Within r²SCAN+U, VLiP2O7 [P2_1] is found to have a convex hull distance ΔE_hull of 0.0 meV per atom and a ρ_calc of 2.96 g cm⁻³.

Within HSE, the (F(O)–V(O)) defect complex in beta-Ga2O3 is found to have a net spin magnetic moment m_s at defect charge +3 of 0 μB and a net spin magnetic moment m_s at defect charge +1 of 0 μB.

NiTiP2O8 [R3] was studied in HSE, where its theoretical bandgap energy equals 3.59 eV.

Within r²SCAN+rVV10, SnNpTlSe3 [P2_1/m] is found to have a n(Tl 6s) per atom summed over filled states of 1.9, a thallium 6s band centre (filled states only, valence band top at zero) of -5.61 eV, a n(Tl 6p) per atom summed over filled states of 0.9, a n(Np 6d) per atom summed over filled states of 1.9, a n(Np 5f) per atom summed over filled states of 4.2 and a neptunium 5f band centre (filled states only, valence band top at zero) of -0.71 eV.